First-principles data

compound  symmetry  case  method  remark  result
HfTi2Pt4Sb4  Ama2  -  HSE12  -  computed direct gap E_g,dir 1.555 eV
Hf2ZnP  P21/m  -  DFT-r2SCAN  -  bulk modulus B 148 GPa
Co5Pt  Amm2  -  DFT-r2SCAN  -  Drude plasma frequency 5.83 eV; square root of the mean-square Fermi velocity 4.36 ×10⁵ m/s; ρλ 8.56 ×10⁻¹⁶ Ω m²; ħω_p,min 5.51 eV; maximum plasma frequency 6.26 eV; ρλ product along the best axis 7.00 ×10⁻¹⁶ Ω m²
Mg2Cd3S2Se3  Cm  (010) surface, 8.4 Å film  DFT-PBEsol  -  surface electron affinity (EA) 4.04 eV
C30H30Fe2N6O11  C2  -  r2SCAN+rVV10  -  energy above hull (E_hull) 193 meV per atom; atomisation energy per atom 5.04 eV per atom; D_calc 1.61 g/cc
B4H10 (tetraboron decahydride)  P21/c  -  r2SCAN+rVV10  -  computed electronic band gap 6.37 eV
C6Fe65P18Sc11 glass  -  -  DFT-r2SCAN  a learned potential made the glass  isochoric specific heat capacity from harmonic phonons at 500 K 0.502 kJ/(kg K); isochoric specific heat capacity from harmonic phonons at 600 K 0.508 kJ/(kg K)
CsCe(CO3)2  C2/c  -  DFT-HSE06  -  bulk modulus K at the HSE06 level 50 GPa; elastic shear modulus μ at the HSE06 level 20 GPa; modulus of elasticity (HSE06) 53 GPa
Y5Pt2As  I4/mcm  -  DFT-r2SCAN  -  shear modulus G 22.7 GPa; elastic modulus (E) 61.8 GPa; Poisson's ratio σ 0.36; D_calc 7.72 g/cc; bulk modulus 74.7 GPa; Ranganathan–Ostoja-Starzewski anisotropy index 3.8
CaLaFeVO6  P1  -  r2SCAN+U  -  electron DOS effective mass 4.7 mₑ; effective density of states in the conduction band at room temperature 2.6e+20 cm⁻³; ΔE to next CB (same spin) 0.00 eV; m_h* 22 mₑ; m_h* (DOS) 14 mₑ; effective density of states at the valence band edge at room temperature 1.3e+21 cm⁻³
CsNaRuBr6  C2  -  r2SCAN+rVV10  -  energy above hull (E_hull) 93 meV per atom; atomisation energy per atom 2.95 eV per atom; D_calc 3.69 g/cc
In3PTe3  Pmn21  -  r2SCAN+rVV10  -  cell volume per atom 32.7 A^3/atom
BaMnB2O5  P21/c  -  r2SCAN+U  -  elastic constant C11 117 GPa; elastic constant C12 58.0 GPa; elastic constant C13 57.8 GPa; elastic constant C22 148 GPa; elastic constant C23 53.5 GPa; elastic constant C33 112 GPa
Ba2Gd2Si4O13  C2/c  -  DFT-r2SCAN  -  Gd NQCC (absolute value) 279 MHz; maximum gadolinium nuclear quadrupole resonance (NQR) frequency 154 MHz
BaMnF4 (barium manganese tetrafluoride)  Cmc21  neutral Ba-site vacancy (VBa), μ_Ba at the Ba-rich limit  r2SCAN+U  -  total magnetic moment change ΔM 0.0 μB
Fr2LiEuCl6  Fm-3m  -  r2SCAN+rVV10  -  principal EFG component V_zz at the Fr site -0.50 ×10²¹ V/m²; EFG asymmetry (Fr) 0.00; principal EFG component V_zz at the Li site 0.00 ×10²¹ V/m²; principal EFG component V_zz at the Cl site 4.53 ×10²¹ V/m²; EFG asymmetry (Cl) 0.17; Cl NQCC (absolute value) 8.95 MHz